Formula, Symmetry, System, Functional, Heat-carrier mean free path (median) [nm], Median heat-carrier speed [km/s], Median τph (heat carriers) [ps]
NaTbGeO4, Pnma, at 300 K, DFT (r2SCAN), 32, 2.6, 12
Ca2SiO4, P21/c, at 600 K, DFT (r2SCAN), 10, 3.5, 2.4
Ca₃PCl₃ perovskite, -, for T = 600 K, r²SCAN+rVV10, 3.6, 3.0, 1.4
SrMnO₂I, Cmcm, for T = 300 K, r²SCAN+U, 12, 2.7, 2.9